r²SCAN gives IrPTe [Pbca] a root-mean-square displacement of tellurium atoms along a at 298 K of 0.056 Å, a r.m.s. amplitude of vibration of tellurium parallel to the b axis at 298 K of 0.056 Å and a root-mean-square displacement of tellurium along the c axis at 298 K of 0.058 Å. rev-vdW-DF2 gives tetragonal magnesium hydride a formation energy from the elements of -0.2 eV per atom. Experimentally, it has a formation enthalpy of -17.79 kcal/mol (TiO2 type). r²SCAN gives MnAgAuZn [F-43m] a net magnetic moment μ of 1.1 μB per atom. r2SCAN with HSE06 band edges gives interstitial Zn in wurtzite zinc selenide (remark: further charges may be stable) a zero-phonon line for hole capture in charge state +1 of 1.39 eV, a Franck-Condon shift d_FC for capture of a hole by a center of charge +1 of 0.46 eV, an average phonon energy for hole capture in charge state +1 of 21 meV, a Huang–Rhys factor (lower bound) for hole capture in the +1 charge state of 21.9, a crossing-point barrier for nonradiative multiphonon hole capture by the center in charge state +1 of 0.47 eV and a peak photon energy emitted if hole capture by the +1 charge state is radiative of 0.93 eV. r2SCAN+rVV10 gives CoGaSn2Sb3 [P1] (remark: the magnetic order is undecided) a site magnetic moment (max.) of 0.77 Bohr magnetons, a volume magnetization μ_0M of 0.00 T and a magnitude of the spin polarization at the Fermi level of 12 %. r2SCAN+rVV10 predicts that Ba6TeSe5 [C2/m] (300 K) has a phonon frequency below which 50% of the heat is carried of 45 cm^-1 and a phonon frequency below which 90% of the heat is carried of 87 cm^-1. r2SCAN+rVV10 predicts that Pd2TeSe3 [C2/m] has a selenium 4p occupation number per atom of 4.3 and a centre of gravity of the occupied Se 4p states with respect to the Fermi energy of -3.52 eV. r2SCAN+rVV10 gives C32H20Cu2Mo4N4O17 [P-1] a splitting between the top valence band and the next same-spin band of 0.01 eV and an absolute energy difference between the majority- and minority-spin VBMs of 0.10 eV. r²SCAN gives Pt8Cu2In [C2/m] an atomic volume of 15 Å^3/atom. r2SCAN with spin–orbit coupling predicts that CrMnIrGe [F-43m] has an orbital moment per Cr atom (M ∥ a) of 0.022 Bohr magnetons, an orbital moment per Mn atom (M ∥ a) of 0.034 Bohr magnetons and an orbital moment per Ir atom (M ∥ a) of 0.017 Bohr magnetons. r²SCAN gives ThPaNi2As2 [P-3m1] a thorium 6d density of states at the Fermi energy per eV per thorium atom of 0.80, a thorium 5f density of states at the Fermi energy per eV per thorium atom of 0.20, a protactinium 6d density of states at the Fermi energy per eV per protactinium atom of 0.72, a protactinium 5f density of states at the Fermi energy per eV per protactinium atom of 1.35, a nickel 3d density of states at the Fermi energy per eV per nickel atom of 0.45 and an arsenic 4s density of states at the Fermi energy per eV per arsenic atom of 0.005. r²SCAN gives CaPt5P2 [Immm] an atomic volume of 17 Å^3/atom. PET-OMat-S (machine-learned potential) predicts that Pt2Au [I4/mmm] (remark: without LO-TO splitting) has an ω_max(Γ) of 154 cm^-1. r²SCAN predicts that La3Ru8B6 [Fmmm] has a volume-normalised absorption cross-section of a small spherical particle in water over 400–700 nm of 14 μm²/μm³ and a volume-normalised absorption cross-section of a small spherical particle in water over 700–1350 nm of 5.8 μm²/μm³. r2SCAN+rVV10 with HSE06 band edges predicts that monoclinic LaTaO4(100) grown on rhombohedral BiFeO3(11-20) has a valence band discontinuity ΔE_v (positive if higher in LaTaO4) of -1.43 eV and a conduction band discontinuity ΔE_c (positive if higher in LaTaO4) of 0.18 eV. r2SCAN+rVV10 gives the hexagonal C(0001)/tetragonal SnO2(110) interface, fit 2 a minimum atom–atom distance between film and substrate of 2.85 Å and a dipole-induced potential shift at the interface of -1.98 eV. N12 gives Ni2ZnGe [P4/mmm] (remark: without LO-TO splitting) an ω_max(Γ) of 252 cm^-1. GGA-PBEsol predicts that Y4C3 [I-43d] has an atomic volume of 17 Å^3/atom. r2SCAN+rVV10 with HSE06 band edges gives Li in an interstitial position in trigonal tellurium (Δμ at the growth limit of lowest defect ΔH_f) an energy of formation for net charge +1 with the electron chemical potential at the VBM of 0.48 eV and an energy of formation for net charge 0 with the electron chemical potential at the VBM of 1.08 eV. r²SCAN predicts that InB4NAs4 [R3m] ((10-10) biaxial strain, ε = +2.4%) (remark: doubtful: the gap is so narrow that the bands may be crossed or inverted) has a calculated bandgap energy of 0.1 eV. r²SCAN predicts that Mg5NiCu4 [P4/mmm] has an intensity reflection coefficient at 450 nm of 74 %, an intensity reflection coefficient at 550 nm of 75 %, an intensity reflection coefficient at 633 nm of 71 % and an intensity reflection coefficient at 650 nm of 70 %. r2SCAN on a learned potential's paths predicts that Sr vacancy (V_Sr) diffusion in Sr2RuO5 [Pnma] (ion charge: 2, path: the easiest that leads in all three directions) has a migration energy for three-dimensional diffusion of 2.20 eV. r²SCAN gives NdCoGe2 [Cmcm] a neodymium 5d occupation number per atom of 2.3, a centre of gravity of the occupied Nd 5d states with respect to the Fermi energy of -2.64 eV, a cobalt 3d occupation number per atom of 8.0, a centre of gravity of the occupied Co 3d states with respect to the Fermi energy of -1.59 eV, a germanium 4s occupation number per atom of 1.4 and a centre of gravity of the occupied Ge 4s states with respect to the Fermi energy of -8.91 eV. r²SCAN gives Ca2Au5Al3 [Cmc2_1] a formation energy from the elements of -0.6 eV per atom.